{"compound": "Ba3In2P4", "space_group": "C2/c", "method": "r2SCAN+rVV10", "vibrational entropy at 50 K [J/(mol K)]": 53.1, "vibrational entropy at 100 K [J/(mol K)]": 135.0, "vibrational entropy at 200 K [J/(mol K)]": 258.3, "vibrational entropy at 298 K [J/(mol K)]": 340.2, "vibrational entropy at 600 K [J/(mol K)]": 492.3, "vibrational entropy at 1000 K [J/(mol K)]": 606.6}
{"compound": "TaRuCoZn", "space_group": "F-43m", "method": "PBEsol+DMFT", "Sommerfeld coefficient [mJ/(mol K²)]": 1.388}
{"compound": "La5Ag2Sn", "space_group": "I4/mcm", "method": "DFT (r2SCAN)", "energy above the convex hull [meV atom⁻¹]": 12, "cohesive energy Ec [eV per atom]": 3.98, "total density of states (TDOS) at EF [per eV per atom]": 1.00, "unrenormalised electronic heat capacity coefficient [mJ/(mol K²)]": 18.96, "mass density [g cm⁻³]": 6.81, "heat of formation with spin-orbit effects included [eV per atom]": -0.404}
{"compound": "Ba2NiPdZn6", "space_group": "Fm-3m", "method": "DFT (r2SCAN)", "energy above the convex hull [meV atom⁻¹]": 57, "cohesive energy Ec [eV per atom]": 2.45, "total density of states (TDOS) at EF [per eV per atom]": 0.33, "unrenormalised electronic heat capacity coefficient [mJ/(mol K²)]": 7.7, "mass density [g cm⁻³]": 6.23}
{"compound": "Fe2Ir3Zn", "space_group": "P4/mmm", "method": "PBEsol+DMFT", "Sommerfeld coefficient [mJ/(mol K²)]": 41.064}
{"compound": "MgYPt2", "space_group": "Fm-3m", "method": "PET-OMAD-S (machine-learned potential)", "lowest ω_opt(Γ) (< 0 if imaginary) [cm^-1]": 70.89, "orientation-averaged linear thermal expansion coefficient αL(300 K) [ppm/°C]": 14.51, "average Grüneisen parameter at room temperature": 2.312, "heat capacity at room temperature under constant pressure [J/(mol K)]": 98.44, "S_298.15 [J/(mol K)]": 168.52}
{"compound": "LaLuCu2O5", "space_group": "Cm", "system": "+3.6% uniaxial strain along [010], other dimensions held", "method": "PBEsol+DMFT", "Sommerfeld coefficient [mJ/(mol K²)]": 12.753}
{"compound": "La4SnPTe2", "space_group": "P2/m", "method": "r2SCAN+rVV10", "energy above the convex hull [meV atom⁻¹]": 27, "cohesive energy Ec [eV per atom]": 5.27, "total density of states (TDOS) at EF [per eV per atom]": 0.33, "unrenormalised electronic heat capacity coefficient [mJ/(mol K²)]": 6.16, "mass density [g cm⁻³]": 6.08, "heat of formation with spin-orbit effects included [eV per atom]": -1.649}
{"compound": "HfTi2N", "space_group": "Cmmm", "method": "DFT (r2SCAN)", "heat capacity Cv at 50 K [J/(mol K)]": 14.0, "heat capacity Cv at 100 K [J/(mol K)]": 38.8, "heat capacity Cv at 200 K [J/(mol K)]": 68.8, "heat capacity Cv at 298 K [J/(mol K)]": 82.0, "heat capacity Cv at 600 K [J/(mol K)]": 94.4, "heat capacity Cv at 1000 K [J/(mol K)]": 98.0}
{"compound": "Rh2PtZn", "space_group": "C2/m", "method": "DFT (r2SCAN)", "energy above the convex hull [meV atom⁻¹]": 82, "cohesive energy Ec [eV per atom]": 4.74, "total density of states (TDOS) at EF [per eV per atom]": 0.89, "unrenormalised electronic heat capacity coefficient [mJ/(mol K²)]": 8.40, "mass density [g cm⁻³]": 13.83, "heat of formation with spin-orbit effects included [eV per atom]": -0.232}
{"compound": "LaPtSi2", "space_group": "Cmcm", "method": "DFT (r2SCAN)", "vibrational entropy at 50 K [J/(mol K)]": 12.0, "vibrational entropy at 100 K [J/(mol K)]": 40.4, "vibrational entropy at 200 K [J/(mol K)]": 89.6, "vibrational entropy at 298 K [J/(mol K)]": 124.4, "vibrational entropy at 600 K [J/(mol K)]": 191.2, "vibrational entropy at 1000 K [J/(mol K)]": 241.2}
{"compound": "SrAgZn2Sn", "space_group": "Imm2", "method": "DFT (r2SCAN)", "energy above the convex hull [meV atom⁻¹]": 78, "cohesive energy Ec [eV per atom]": 2.49, "total density of states (TDOS) at EF [per eV per atom]": 0.37, "unrenormalised electronic heat capacity coefficient [mJ/(mol K²)]": 4.30, "mass density [g cm⁻³]": 6.48, "heat of formation with spin-orbit effects included [eV per atom]": -0.317}
{"compound": "Cr3NbS8", "space_group": "R-3m", "method": "DFT (r2SCAN)", "energy above the convex hull [meV atom⁻¹]": 111, "cohesive energy Ec [eV per atom]": 4.24, "total density of states (TDOS) at EF [per eV per atom]": 0.55, "unrenormalised electronic heat capacity coefficient [mJ/(mol K²)]": 15.5, "mass density [g cm⁻³]": 3.71}
{"compound": "BaPd", "space_group": "Cmcm", "method": "DFT (r2SCAN)", "energy above the convex hull [meV atom⁻¹]": 9, "cohesive energy Ec [eV per atom]": 3.65, "total density of states (TDOS) at EF [per eV per atom]": 0.14, "unrenormalised electronic heat capacity coefficient [mJ/(mol K²)]": 0.66, "mass density [g cm⁻³]": 6.61}
{"compound": "Co3Se4O10Cl2", "space_group": "C2/m", "method": "r2SCAN+U", "heat capacity Cv at 50 K [J/(mol K)]": 87, "heat capacity Cv at 100 K [J/(mol K)]": 198, "heat capacity Cv at 200 K [J/(mol K)]": 317, "heat capacity Cv at 298 K [J/(mol K)]": 376, "heat capacity Cv at 600 K [J/(mol K)]": 443, "heat capacity Cv at 1000 K [J/(mol K)]": 462}
{"compound": "Ru3PtGeSi3", "space_group": "P4mm", "method": "PBEsol+DMFT", "Sommerfeld coefficient [mJ/(mol K²)]": 7.744}